Computed values

RhSrSi2 [Cmcm] was studied in r²SCAN, where its states at the Fermi level per eV per atom of its element (Sr 4d) equals 0.26, its states at the Fermi level per eV per atom of its element (Rh 4d) equals 0.34 and its states at the Fermi level per eV per atom of its element (Si 3p) equals 0.28.

Within r2SCAN+rVV10, UHgCuI6 [C2] is found to have a states at the Fermi level per eV per atom of its element (Cu 3d) of 0.058, a states at the Fermi level per eV per atom of its element (Hg 5d) of 0.002, a states at the Fermi level per eV per atom of its element (U 6d) of 0.026, a states at the Fermi level per eV per atom of its element (U 5f) of 0.97 and a states at the Fermi level per eV per atom of its element (I 5p) of 0.044.

Within r²SCAN, ZnNiGe [P4/nmm] is found to have a states at the Fermi level per eV per atom of its element (Ni 3d) of 0.71, a states at the Fermi level per eV per atom of its element (Zn 3d) of 0.015, a states at the Fermi level per eV per atom of its element (Ge 4s) of 0.043 and a states at the Fermi level per eV per atom of its element (Ge 4p) of 0.53.

Within r²SCAN, Ru2SrGe2 [Fddd] is found to have a states at the Fermi level per eV per atom of its element (Sr 4d) of 0.074, a states at the Fermi level per eV per atom of its element (Ru 4d) of 0.34, a states at the Fermi level per eV per atom of its element (Ge 4s) of 0.008 and a states at the Fermi level per eV per atom of its element (Ge 4p) of 0.10.

Pd2Cu2Au7 [Immm] was studied in r²SCAN, where its states at the Fermi level per eV per atom of its element (Pd 4d) equals 0.35, its states at the Fermi level per eV per atom of its element (Cu 3d) equals 0.11 and its states at the Fermi level per eV per atom of its element (Au 5d) equals 0.091.

SrAg5In7 [Imm2] was studied in r²SCAN, where its states at the Fermi level per eV per atom of its element (Sr 4d) equals 0.39, its states at the Fermi level per eV per atom of its element (Ag 4d) equals 0.045, its states at the Fermi level per eV per atom of its element (In 5s) equals 0.10 and its states at the Fermi level per eV per atom of its element (In 5p) equals 0.29.

Cu3MnSe2S2 [C2] was studied in r²SCAN, where its states at the Fermi level per eV per atom of its element (Cu 3d) equals 0.46, its states at the Fermi level per eV per atom of its element (Mn 3d) equals 0.40, its states at the Fermi level per eV per atom of its element (Se 4p) equals 0.63 and its states at the Fermi level per eV per atom of its element (S 3p) equals 0.49.

Within r²SCAN, Ru2GaAs [P4/mmm] is found to have a states at the Fermi level per eV per atom of its element (Ru 4d) of 0.29, a states at the Fermi level per eV per atom of its element (Ga 4s) of 0.022, a states at the Fermi level per eV per atom of its element (Ga 4p) of 0.079, a states at the Fermi level per eV per atom of its element (As 4s) of 0.075 and a states at the Fermi level per eV per atom of its element (As 4p) of 0.10.